Simulation summary

Crystal	Symmetry	Theory	Result
ordered Ta₀.₂₅Nb₀.₇₅Co₂	P-4m2, tetragonal	MACE-MPA-0 (machine-learned potential)	unit cell volume (12 atoms) 153.2 Å³; volume per atom 12.76 Å³
cobalt pentlandite (Co₉S₈)	-	DFT (r2SCAN)	unit cell volume 919.4 Å³; number of formula units Z 4
Eu3ReO6	P21/c	DFT (r2SCAN)	unit cell volume (20 atoms) 280.0 Å³
BaMgO₂	P4/nmm, tetragonal	SCAN	unit cell volume (Z = 2) 119.6 Å³
B2 RhAl	-	r2SCAN-L	unit cell volume 26.70 Å³; number of formula units Z 1
TiTaWAl	Pmmm, orthorhombic	hybrid DFT (HSE06)	unit cell volume (4 atoms) 64.99 Å³
AgMg₂GaSe₄	I-42m, tetragonal	r2SCAN+rVV10	unit cell volume 404.2 Å³; number of atoms in the cell 16; volume per atom 25.26 Å³
Pd₂Cu₂InSn	I4mm, tetragonal	DFT (PBEsol)	unit cell volume (12 atoms) 195.7 Å³; volume per atom 16.31 Å³
CaPd₃B	P4mm, tetragonal	r2SCAN+rVV10	unit cell volume 76.91 Å³; number of formula units Z 1
MgPtO₂(OH)₂	C2/c, monoclinic	DFT (r2SCAN)	unit cell volume 306.2 Å³; number of atoms in the cell 32
La3Fe6Si2Ge	C2/m	PET-OMat-S (machine-learned potential)	unit cell volume 449.4 Å³; number of atoms in the cell 24
K₃ZnW₂O₉	Cmme, orthorhombic	r2SCAN+U	unit cell volume 1141 Å³; number of formula units Z 4; volume per atom 19.02 Å³
Cd2SSe	R3m	PET-MAD-S 1.6 (machine-learned potential)	unit cell volume (hexagonal axes) 324.5 Å³; number of atoms in the cell 12
ordered Ba₀.₅Sr₀.₅	P-3m1, trigonal	hybrid DFT (HSE06)	unit cell volume (4 atoms) 251.2 Å³
Ca₂RhSn₆	Amm2, orthorhombic	DFT (r2SCAN)	unit cell volume (Z = 2) 483.3 Å³
C12H16CoN2O8	Imm2	r2SCAN+rVV10	unit cell volume (78 atoms) 677.0 Å³
AlB3N2Sb2	R3m	DFT (PBEsol)	unit cell volume (hexagonal axes, Z = 3) 313.9 Å³
LuScAsTe	R3m, rhombohedral	DFT (r2SCAN)	unit cell volume (hexagonal axes, Z = 3) 288.7 Å³; volume per atom 24.06 Å³
ZrW₂Mo₃N₆	P312, trigonal	MS-PBEl	unit cell volume (12 atoms) 124.4 Å³; volume per atom 10.37 Å³
BaEr₂O₄	Pnma, orthorhombic	DFT (r2SCAN)	unit cell volume 423.1 Å³; number of atoms in the cell 28; volume per atom 15.11 Å³
Sr3InO	Pm-3m	hybrid DFT (HSE06)	unit cell volume 141.9 Å³; number of atoms in the cell 5
CoCu	P4/mmm, tetragonal	MACE-MPA-0 (machine-learned potential)	unit cell volume 22.91 Å³; number of formula units Z 1; volume per atom 11.46 Å³
PtTe	R-3m, rhombohedral	SCAN	unit cell volume (hexagonal axes) 275.5 Å³; number of atoms in the cell 12
CaNiPN	P4/nmm	OFR2	unit cell volume (Z = 2) 106.5 Å³
MgCdS₂	P4/mmm, tetragonal	DFT (PBEsol)	unit cell volume 74.97 Å³; number of formula units Z 1
B₃P₂Sb	I-4m2, tetragonal	DFT (PBE)	unit cell volume 168.3 Å³; number of atoms in the cell 12; volume per atom 14.02 Å³
LiSiB	F-43m, cubic	DFT (r2SCAN)	unit cell volume (Z = 4) 124.4 Å³
TiIrSi₂	Pmc2₁, orthorhombic	MACE-MPA-0 (machine-learned potential)	unit cell volume 111.6 Å³; number of atoms in the cell 8
Hf₅NbN₆	P-3m1, trigonal	DFT (LDA)	unit cell volume (Z = 1) 132.3 Å³
Hf₄SnBN₄	I4/m, tetragonal	revTPSS	unit cell volume 246.5 Å³; number of formula units Z 2
SmAu₄Cd₃	Im-3m, cubic	DFT (r2SCAN)	unit cell volume (16 atoms) 329.6 Å³
Pd₂Ga₂Ge	P-3m1, trigonal	DFT (r2SCAN)	unit cell volume (5 atoms) 82.56 Å³